DFT results

C8H12Cu2O8P2 in P21/c, monoclinic by r2SCAN+rVV10 → other spins edge below the valence band top 0.05 eV, other spins edge above the conduction band bottom 0.10 eV
InAl2P2As, (100)-oriented film, approximately 8 Å thick, indexed in the ordered unit cell, with N on the outermost As sites by sX-LDA → calculated smallest direct gap 0.733 eV
Mn2P in Pnma, orthorhombic by r2SCAN+SOC → spin magnetisation 1.65 T
ScInAlN3 in P3m1, trigonal, (0001) in-plane biaxial strain of +2% by GGA-PBEsol → energy relative to the unstrained cell 12.47 meV/atom, mean in-plane stress, positive in tension 9.124 GPa
Gd6IrO12 in R-3, rhombohedral, at 300 kelvin by r²SCAN → cubic forces at classical thermal displacements percent of harmonic 14, four phonon percent of heat carrying phonons scattering 6, tunnelling percent of conductivity 8
FeAsO4 in P6422, hexagonal by r2SCAN+U → electron density of states mass 23 m_e, effective density of conduction states at 300 K 2.7e+21 per cm³, distance to the next conduction band of its spin 0.00 eV, hole mass 4.6 m_e, hole density of states mass 3.1 m_e, effective density of valence states at 300 K 1.3e+20 per cm³
SnS2(210) surface in Fd-3m, cubic, terminated by 0.5 S (out of SnS2), with SnS1.5 (out of SnS2) and SnS2 beneath by r²SCAN → outer atoms move out from slab middle (S) 0.08 Å
AuTlBr4 in C2/m, monoclinic, nanosheet, 4L by HISS+SOC → surface electron affinity 5.68 eV
Sc2GeSb in R-3m by r2SCAN+rVV10 → energy of formation -0.89 eV per atom
LiEr3Hg2 in Cmmm, orthorhombic by r²SCAN → volume 24.3 Å³ per atom
Th(SO4)(OH)2 in Pnma, orthorhombic by r²SCAN → elastic constant (C11) 70.4 GPa, elastic constant (C12) 43.7 GPa, elastic constant (C13) 24.7 GPa, elastic constant (C22) 118 GPa, elastic constant (C23) 53.8 GPa, elastic constant (C33) 77.9 GPa
Zn2SSe in R3m, rhombohedral, at a pressure of 1.5 GPa by HSE06@PBE → calculated smallest direct gap 2.605 eV